DFT results

Formula	Space group	Method	Remark	Result
In3BP4	P-4m2	r²SCAN	-	volume of the unit cell 174.2 Å³; number of formula units Z 1; volume per atom 21.77 Å³
SrSeO4	Cmcm, No. 63	r²SCAN	-	unit-cell volume 379.7 Å³; number of formula units Z 4
SnInLa3CaGe4	Pm, No. 6	BEEF-vdW	-	unit-cell volume (Z = 1) 267.3 Å³
NbTaS5	Amm2, No. 38	SevenNet-0 (machine-learned potential)	doubtful: it relaxed to a cell whose proportions differ from the given one's by over 8%	unit-cell volume 352.3 Å³; number of formula units Z 2
Al2Co	I4/mmm	MACE-MPA-0 (machine-learned potential)	-	cell volume (6 atoms) 75.58 Å³
Cd2SeTe	P3m1, No. 156	PBE	-	volume of the unit cell 130.7 Å³; number of formula units Z 1; volume per atom 32.68 Å³
Cu2MgSiS2Se2	C2, No. 5	WC	-	volume of the unit cell 319.6 Å³; number of atoms in the cell 16
InAgCs2Cl6 double perovskite	-	HSE06	-	cell volume V (Z = 4) 1191 Å³
ScTa3N4	P63/mmc	PBE	-	volume of the conventional unit cell 173.9 Å³; number of atoms in the cell 16
CuCo3	Cmmm	RPBE	-	unit cell volume 92.01 Å³; number of atoms in the cell 8
AlSeCl	P-1, No. 2	HSE06+D3	-	volume of the unit cell (6 atoms) 165.7 Å³
RhPtHf4	P4/mmm, No. 123	PET-MAD-S 1.6 (machine-learned potential)	-	unit cell volume (6 atoms) 114.0 Å³
LiKSb2O6	P-31m, No. 162	HSE06	-	unit cell volume 152.1 Å³; number of formula units Z 1
Ni5Ge	Cmmm, No. 65	PBEsol	-	cell volume (Z = 2) 128.9 Å³
Ni4PtPdMn2	Pmm2, No. 25	PET-OMat-S (machine-learned potential)	-	unit cell volume (8 atoms) 100.7 Å³; volume per atom 12.59 Å³
In3Se4	C2/m, No. 12	r²SCAN	-	conventional cell volume 775.6 Å³; number of atoms in the cell 28
Ba2Ir2SO3	Pm	r²SCAN	-	volume of the unit cell (Z = 1) 153.7 Å³
Sr2ScO3Br	P4/nmm	r2SCAN+rVV10	-	cell volume V (Z = 2) 244.6 Å³
Hg3K2F8	C2/m, No. 12	r²SCAN	-	volume of the unit cell 501.8 Å³; number of atoms in the cell 26
Zr3SiC	Cmcm, No. 63	r²SCAN	-	volume of the unit cell (20 atoms) 345.4 Å³; volume per atom 17.27 Å³
Sn8Ru3Mn	P422, No. 89	r²SCAN	-	unit cell volume 240.7 Å³; number of formula units Z 1; volume per atom 20.06 Å³
Au2CaGe2	I4/mmm, No. 139	r2SCAN-L	-	unit cell volume 209.2 Å³; number of formula units Z 2
Rb2PdCl4	P4/mmm	LAK	-	unit cell volume 225.1 Å³; number of atoms in the cell 7
CrMnGd2O6	P21/c, No. 14	r2SCAN+U	-	cell volume 227.8 Å³; number of atoms in the cell 20
YP3O9	Cc, No. 9	r2SCAN0	-	unit cell volume (Z = 4) 762.8 Å³
Nb2Ta2C3S2	P-3m1, No. 164	r2SCAN+rVV10	-	unit cell volume 122.6 Å³; number of atoms in the cell 9
MoO2	Fm-3m, No. 225	r²SCAN	-	unit cell volume (Z = 4) 119.4 Å³; volume per atom 9.948 Å³
Mn2GeO4	P-42m	r²SCAN	-	unit-cell volume 96.95 Å³; number of formula units Z 1; volume per atom 13.85 Å³
Pr2Sn2O7	Fd-3m	r²SCAN	-	unit-cell volume (Z = 8) 1214 Å³
half-Heusler PdMgSb	F-43m, No. 216	PBEsol	-	conventional cell volume 246.1 Å³; number of formula units Z 4
TiLiNO	Pmmn, No. 59	r²SCAN	-	volume of the unit cell 72.70 Å³; number of formula units Z 2
AlNaP2Se6	C2, No. 5	HSE06+D3	-	unit cell volume (Z = 2) 492.8 Å³